Calculated properties

Calculations on 2H-VSe2 with r²SCAN+rVV10 shifted to the HSE06 gap yield a real part of the refractive index at 589 nm with the electric field perpendicular to c of 4.20 and a refractive index n in the crystallographic c direction at λ = 589 nm of 3.36.
Calculations on NiZr2S4 (#8) with r2SCAN yield a convex hull distance ΔE_hull of 0.0 meV atom⁻¹, a cohesive energy of 5.55 eV/atom and a ρ of 4.53 g/cc.